r2SCAN predicts that tetragonal TaCo2Si2 (I4/mmm) has a ρλ product along [001] of 7.854 10⁻¹⁶ Ω m².
r2SCAN predicts that monoclinic Al2ZnSiO6 (C2/c) has an rms vibrational amplitude of Zn in the a direction at 298 K of 0.072 Å, a u_rms(Zn) along b at 298 K of 0.117 Å, a root-mean-square displacement of zinc along the c axis at 298 K of 0.097 Å, an rms vibrational amplitude of Al in the a direction at 298 K of 0.069 Å, a u_rms(Al) along b at 298 K of 0.083 Å and a root-mean-square displacement of aluminum along the c axis at 298 K of 0.076 Å.
r2SCAN gives ScNiIn (P-62m) a ρ × λ (worst axis) of 21.7 ×10⁻¹⁶ Ω m².
HSE06 gives Na vacancy in NaAlSiO4 (Pca21) (site 4a at 0.02 0.05 0) (remark: further charges may be stable) an E(0/-1) - E_VBM of 0.70 eV and an E_CBM - E(0/-1) of 5.82 eV.
r2SCAN predicts that monoclinic Ag8Pd3 (C2/m) has an average net Bader charge per Pd atom of -0.20 e and an average net Bader charge per Ag atom of 0.08 e.
r2SCAN predicts that cubic GaAg7 (Fm-3m) has a Drude plasma frequency of 6.98 eV, a Fermi velocity v_F (rms) of 11.5 ×10⁵ m/s and a ρ·λ of 12.3 ×10⁻¹⁶ Ω m².
r2SCAN gives monoclinic Zn4Cu3Pt2 (C2/m) a Cu–Zn nearest-neighbor distance of 2.57 Å and a Pt–Zn nearest-neighbor distance of 2.61 Å.
r²SCAN+U+rVV10 predicts that monoclinic TiAl2Br8 (C2/c) has a convex hull distance ΔE_hull of 0.0 meV per atom and a mass density of 3.67 g/cm3.
r2SCAN gives trigonal Ga2ZnPd2Y (P-3m1) a Drude plasma frequency of 5.45 eV, a Fermi velocity v_F (rms) of 7.27 ×10⁵ m/s, a ρ·λ of 12.6 ×10⁻¹⁶ Ω m², a min. plasma freq. of 4.27 eV, a plasma frequency along the direction where it is highest of 5.96 eV and a resistivity–mean free path product along the best axis of 10.9 ×10⁻¹⁶ Ω m².
r2SCAN predicts that monoclinic Mo3Na2Te3O16 (C2) (remark: signs depend on the cell's orientation) has a second harmonic generation (SHG) coefficient d16 of 7.28 pm/V, a second harmonic generation (SHG) coefficient d22 of 4.56 pm/V, a second harmonic generation (SHG) coefficient d23 of 3.24 pm/V and a second harmonic generation (SHG) coefficient d14 of 1.14 pm/V.
SCAN+rVV10 predicts that Fe2Mn3Pt2Ni (Pmm2) (+3% biaxial strain in the (001) plane) has a total magnetic moment per atom of 1.98 μB per atom.
r2SCAN gives monoclinic Au4Ag3Pt2 (C2/m) a C46 of 0.9 GPa.
r²SCAN with spin–orbit coupling predicts that triclinic C15H10Cl2N2O2 (P-1) has a valence-band spin-splitting energy of 0.00 meV, a valence-band spin-splitting coefficient α of 0.00 eV Å, a spin-splitting energy ΔE (CB) of 0.00 meV and a k-linear conduction-band spin-splitting coefficient of 0.00 eV Å.
r2SCAN gives tetragonal AgTaSc (P4/nmm) a reflection dip wavelength λ_dip of 420 nm and a reflectivity at the dip of 46 %.
r²SCAN+rVV10 gives triclinic C9H6N2O (P-1) an effective mass of electrons of 26.00 m₀.
r2SCAN predicts that orthorhombic B2SO6 (Ibam) (at 300 K) has a phononic part of the thermal conductivity for heat flow along the crystallographic a axis of 7.8 W m⁻¹ K⁻¹, a κ_lat (b axis) of 7.9 W m⁻¹ K⁻¹ and a κ_L along c of 9.9 W m⁻¹ K⁻¹.
r²SCAN+rVV10 with HSE06 band edges gives a cadmium interstitial (Cd_i) in cubic Cd3MgS4 (P-43m) (remark: further charges may be stable) an E(+2/0) - E_VBM of 2.36 eV and an E_CBM - E(+2/0) of 0.34 eV.
r2SCAN predicts that trigonal Mg5SrP4 (P-3m1) has an electron DOS effective mass of 1.7 m₀, a N_C (300 K) of 5.4e+19 per cm³, a splitting between the lowest and second-lowest conduction bands of 0.44 eV, a hole effective mass m_h* of 0.48 m₀, a hole DOS mass m_dh of 0.67 m₀ and a N_v at 300 K of 1.4e+19 per cm³.
r²SCAN+rVV10 gives amorphous Al63Si37 oxynitride with 50% N (remark: a learned potential made the glass; this method failed its lab check; its conductivities tend to be low) an Allen–Feldman thermal conductivity κ_AF at T = 100 K of 0.526 W m⁻¹ K⁻¹, an Allen–Feldman thermal conductivity κ_AF at T = 150 K of 0.845 W m⁻¹ K⁻¹, an Allen–Feldman thermal conductivity κ_AF at T = 200 K of 1.09 W m⁻¹ K⁻¹, an Allen–Feldman thermal conductivity κ_AF at T = 250 K of 1.27 W m⁻¹ K⁻¹, an Allen–Feldman thermal conductivity κ_AF at T = 400 K of 1.58 W m⁻¹ K⁻¹ and an Allen–Feldman thermal conductivity κ_AF at T = 500 K of 1.69 W m⁻¹ K⁻¹.
r²SCAN+rVV10 predicts that C4H2OS4 (P21/c) has a V_zz at the O nucleus of -11.8 ×10²¹ V/m², an EFG asymmetry parameter η at the O site of 0.29, a magnitude of the O quadrupole coupling constant of 7.32 MHz and an O NQR frequency ν_NQR (highest line) of 2.16 MHz.
DD-RSH-CAM predicts that zirconium-site aluminum (Al_Zr) in polar orthorhombic zirconium(IV) oxide has an E(+1/-1) - E_VBM of 2.07 eV and an E_CBM - E(+1/-1) of 4.37 eV.
r²SCAN with spin–orbit coupling gives monoclinic YK2SbSe4 (P2/m) a r²SCAN energy gap with spin-orbit interaction of 1.63 eV.
r²SCAN+rVV10 with HSE06 band edges predicts that Pm-3m Ti3InN(100) on F-43m AlAs(110) (remark: this method failed a lab check: a barrier's change between two metals on one substrate) has an electron Schottky barrier of 0.859 eV and a hole Schottky barrier of 1.12 eV.
r2SCAN predicts that CdZnIn4O8 (R3m) (+0.8% biaxial strain in the (0001) plane) has a lowest zone-center optical phonon frequency (negative if imaginary) of 78.20 cm-1.